Simulation summary

[DFT-r2SCAN] Pd2Sn [Pnma, No. 62]: magnetic moment = 0.00 μB per formula unit
[r²SCAN+rVV10] GePSe [C2, No. 5]: magnetic moment = 0.00 μB per formula unit
[DFT-PBE] Sr2RuTiO6 [I4/m]: magnetic moment = 1.94 μB per formula unit
[DFT-r2SCAN] Ni2Rh4Sn2B [I4/mmm]: magnetic moment = 0.97 μB per formula unit